Computed values

Dy2SrO4 [Pnma, orthorhombic] / r2SCAN+rVV10 / volume of the unit cell (Z = 4): 404.3 Å³